Compound & Symmetry & Case & Functional & Remark & Energy of formation [eV/atom] \\
\hline
BRu & Immm, No. 71 & - & SOGGA & - & -0.4 \\
α′-Ca(BH4)2 & I-42d & - & r2SCAN & - & -0.4 \\
AlInSe₃TeZn & P1, No. 1 & - & r2SCAN & - & -0.8 \\
Al₆LaPd & P4/mmm, No. 123 & - & r2SCAN & - & -0.5 \\
AlGa₄In₂Sb₇ & R3m, No. 160 & - & r2SCAN & - & -0.2 \\
Be5STe4 & R3m & - & HSE06 & - & -0.6 \\
Er₂O₄Sr & Pnma, No. 62 & - & r2SCAN+rVV10 & - & -3.8 \\
Ba₂CrF₆ & P2₁/c, No. 14 & - & r2SCAN+U & - & -3.7 \\
SSe₂TeVW & P3m1, No. 156 & - & r2SCAN+rVV10 & - & -0.6 \\
Au₄Ge & I4̄2m, No. 121 & - & r2SCAN & - & 0.1 \\
AgGa₂NaO₄ & R3̄m, No. 166 & 2/2 SL & MACE-MPA-0 (machine-learned potential) & - & -1.5 \\
C13H19ClO3 & P-1 & - & r2SCAN+rVV10 & - & -0.3 \\
CMo₂N₃Zr₂ & Cmmm, No. 65 & - & HSE06 & doubtful: it includes the strain energy of another functional's geometry & -0.8 \\
FeIr₂Ti₃ & P4/mmm, No. 123 & - & r2SCAN+rVV10 & - & -0.7 \\
C₁₀H₁₄O₃Se & P1̄, No. 2 & - & r2SCAN+rVV10 & - & -0.3 \\
AsCuKRb & P2₁/m, No. 11 & - & r2SCAN & - & -0.4 \\